DFT (r2SCAN) gives triclinic Rh3Se4 (rhodium selenide) [P-1] a shear modulus of 43.7 GPa, a Young's modulus of 116 GPa, a Poisson ratio of 0.32, a density of 8.00 g/cm³, a hydrostatic bulk modulus of 105 GPa and a universal anisotropy index of 1.1.